crystal	space group	functional	result
B₂Mo₅P	No. 140	DFT-r2SCAN	superconducting gap Δ 2.3 meV; relative spread of SC gap values 30 %; London penetration depth λL 56 nm; ξ 20 nm; electronic heat capacity coefficient renormalised by electron-phonon coupling 23 mJ/(K² mol of formula units); density of states at the Fermi level for both spins 0.60 per eV per atom
BMgRh	No. 180	DFT-r2SCAN	superconducting gap Δ 0.42 meV; relative spread of SC gap values 41 %; London penetration depth λL 120 nm; ξ 95 nm; electronic heat capacity coefficient renormalised by electron-phonon coupling 2.5 mJ/(K² mol of formula units); density of states at the Fermi level for both spins 0.23 per eV per atom
IrNiTi	No. 194	DFT-r2SCAN	superconducting gap Δ 0.052 meV; London penetration depth λL 56 nm; ξ 1000 nm; electronic heat capacity coefficient renormalised by electron-phonon coupling 6.7 mJ/(K² mol of formula units); density of states at the Fermi level for both spins 0.68 per eV per atom; unscreened plasma frequency 4.2 eV
Au2HfIn	Fm-3m	PBEsol + SOC	superconducting gap Δ 0.076 meV; London penetration depth λL 43 nm; ξ 1600 nm; electronic heat capacity coefficient renormalised by electron-phonon coupling 4.1 mJ/(K² mol of formula units); density of states at the Fermi level for both spins 0.29 per eV per atom; unscreened plasma frequency 5.6 eV
In₃Mg	No. 221	DFT-r2SCAN	superconducting gap Δ 0.17 meV; relative spread of SC gap values 43 %; London penetration depth λL 28 nm; ξ 1200 nm; electronic heat capacity coefficient renormalised by electron-phonon coupling 4.8 mJ/(K² mol of formula units); density of states at the Fermi level for both spins 0.32 per eV per atom
Pt₂Te	No. 194	PBEsol + SOC	superconducting gap Δ 0.063 meV; London penetration depth λL 44 nm; ξ 1400 nm; electronic heat capacity coefficient renormalised by electron-phonon coupling 5.8 mJ/(K² mol of formula units); density of states at the Fermi level for both spins 0.56 per eV per atom; unscreened plasma frequency 5.4 eV
Ti3NiAl2O	Fd-3m	DFT-r2SCAN	superconducting gap Δ 0.079 meV; London penetration depth λL 130 nm; ξ 330 nm; electronic heat capacity coefficient renormalised by electron-phonon coupling 12 mJ/(K² mol of formula units); density of states at the Fermi level for both spins 0.53 per eV per atom; unscreened plasma frequency 1.8 eV
HfN₃Y₂	No. 71	PBEsol + SOC	superconducting gap Δ 0.050 meV; London penetration depth λL 44 nm; ξ 2700 nm; electronic heat capacity coefficient renormalised by electron-phonon coupling 3.4 mJ/(K² mol of formula units); density of states at the Fermi level for both spins 0.18 per eV per atom; unscreened plasma frequency 5.3 eV
CSb₃Zr₅	No. 193	PBEsol + SOC	superconducting gap Δ 0.48 meV; relative spread of SC gap values 46 %; London penetration depth λL 120 nm; ξ 60 nm; electronic heat capacity coefficient renormalised by electron-phonon coupling 24 mJ/(K² mol of formula units); density of states at the Fermi level for both spins 0.70 per eV per atom
milotaite (PdSbSe)	-	PBEsol + SOC	superconducting gap Δ 0.017 meV; London penetration depth λL 72 nm; ξ 3900 nm; electronic heat capacity coefficient renormalised by electron-phonon coupling 4.3 mJ/(K² mol of formula units); density of states at the Fermi level for both spins 0.45 per eV per atom; unscreened plasma frequency 3.2 eV
NiSiTh	No. 109	PBEsol + SOC	superconducting gap Δ 0.40 meV; relative spread of SC gap values 18 %; London penetration depth λL 88 nm; ξ 80 nm; electronic heat capacity coefficient renormalised by electron-phonon coupling 11 mJ/(K² mol of formula units); density of states at the Fermi level for both spins 0.95 per eV per atom
Sn₂Y	No. 63	DFT-r2SCAN	superconducting gap Δ 0.052 meV; London penetration depth λL 47 nm; ξ 2300 nm; electronic heat capacity coefficient renormalised by electron-phonon coupling 3.9 mJ/(K² mol of formula units); density of states at the Fermi level for both spins 0.39 per eV per atom; unscreened plasma frequency 5.0 eV
CNTi₂	No. 166	DFT-r2SCAN	superconducting gap Δ 0.30 meV; relative spread of SC gap values 56 %; London penetration depth λL 38 nm; ξ 320 nm; electronic heat capacity coefficient renormalised by electron-phonon coupling 4.5 mJ/(K² mol of formula units); density of states at the Fermi level for both spins 0.33 per eV per atom
La₂NiPt₃Si₄	No. 115	DFT-r2SCAN	superconducting gap Δ 0.87 meV; relative spread of SC gap values 81 %; London penetration depth λL 63 nm; ξ 59 nm; electronic heat capacity coefficient renormalised by electron-phonon coupling 26 mJ/(K² mol of formula units); density of states at the Fermi level for both spins 0.59 per eV per atom